DFT results

Calculations on Sr2ZnRuO6 in P21/c, #14 with r2SCAN meta-GGA yield a N(EF) of 0.47 per eV per atom.
Calculations on Ag4AuZn3 in Pmm2 with r2SCAN meta-GGA yield an average net Bader charge per Ag atom of -0.08 e, an average net Bader charge per Au atom of -0.43 e and an average net Bader charge per Zn atom of 0.25 e.
Calculations on BaMgMnF7 in P21/c, #14 with HSE06 hybrid DFT yield a largest absolute integrated magnetization in any Mn atomic sphere of 3.24 Bohr magnetons.
Calculations on PmTaBr8 in P-1, #2 with r²SCAN+rVV10 yield a ρ_calc of 4.99 g cm⁻³ and an E_compound − E_competing phases of 26 meV atom⁻¹.
Calculations on W2NiPt8 in C2/m, #12 with r2SCAN meta-GGA yield an average net Bader charge per W atom of 1.24 e, an average net Bader charge per Ni atom of 0.49 e and an average net Bader charge per Pt atom of -0.37 e.
Calculations on Li2Ba2ThSe5 in C2/m, #12 with r²SCAN+rVV10 yield an elastic shear modulus of 21.5 GPa, an elastic modulus (E) of 54.3 GPa, a Poisson's ratio of 0.26, a ρ_calc of 5.49 g cm⁻³, a bulk modulus −V(∂P/∂V) of 36.6 GPa and an AU of 0.65.
With r2SCAN meta-GGA, we obtain for Mg3Ag4Al in I4/mmm, #139 a ħω_p of 6.90 eV, a root-mean-square Fermi velocity of 12.1 ×10⁵ m/s, a ρ0 × λ of 12.9 ×10⁻¹⁶ Ω m², a plasma frequency along the direction where it is lowest of 5.70 eV, a maximum Drude plasma frequency of 7.43 eV and a resistivity × MFP along the best axis of 11.2 ×10⁻¹⁶ Ω m².
With r²SCAN+U, we obtain for ZnMo2O4 in Fd-3m, #227 (remark: without LO-TO splitting) a maximum zone-center phonon frequency (no LO-TO splitting) of 624 1/cm.
Calculations on Zn2PN3 in Cmc21 with DD-RSH-CAM with spin-orbit coupling yield a computed Eg^dir − Eg (DD-RSH-CAM) of 0.90 eV.
Calculations on MgHgSe2 in P3m1, #156 with r²SCAN+rVV10 shifted to the HSE06 gap yield a no(589 nm) of 2.97 and a refractive index nc at 589 nm of 3.49.
Calculations on PbInPuBr6 in P-31c, #163 with r²SCAN+rVV10 yield a spontaneous magnetization of 0.17 T.
With r2SCAN meta-GGA, we obtain for Ba4ZrO6 in R-3c, #167 (at 300 K) a median mean free path Λ of thermal energy carriers of 13 nm, a median heat-carrier speed of 2.2 km/s and a median phonon scattering time for heat-carrying modes of 6.3 ps.
Calculations on electrons in SmBi in Fm-3m with HSE06 hybrid DFT yield a maximum S²σ/τ at 300 K of 0.98 ×10¹⁰ W/(m K² s), a maximum S²σ/τ at 600 K of 3.8 ×10¹⁰ W/(m K² s) and a maximum S²σ/τ at 900 K of 8.4 ×10¹⁰ W/(m K² s).
Calculations on La4In5O13 in Pbam with r²SCAN+D4 yield a ΔEf of -2.64 eV atom⁻¹.
With r2SCAN meta-GGA, we obtain for Fe2CoPtNi2 in P4mm, #99 (-0.8% biaxial strain in the (110) plane) a cell parameter a of 2.599 angstrom, a cell length c of 10.61 angstrom, a ρ_calc of 11.20 g cm⁻³, an average nearest-neighbor distance ⟨dNN⟩ of 2.510 angstrom, a minimum distance from Fe to its nearest neighbors of 2.481 angstrom and a d_max from Fe to its first coordination shell of 2.599 angstrom.
With r²SCAN with HSE06 band edges, we obtain for an arsenic substitutional on chromium in scheelite-type strontium chromate(VI) a number of unpaired electrons per defect of charge +2 of 1, a number of unpaired electrons per defect of charge +1 of 0.00, a number of unpaired electrons per defect of charge 0 of 1 and a number of unpaired electrons per defect of charge -1 of 0.00.